Simulation summary

* EuSn [Cmcm], (001) facet, EuSn termination above EuSn: r2SCAN work function Φ 3.40 eV
* N₂ReZr [Pnma], (110) facet: PBEsol work function Φ 3.76 eV
* CuSi₄Zr₂ [Cmcm], (170) facet: r2SCAN+rVV10 work function Φ 4.38 eV
* Mg₁₁PdY [C2/m], (021) facet, a half layer of Mg termination above YMg₄: r2SCAN work function Φ 3.74 eV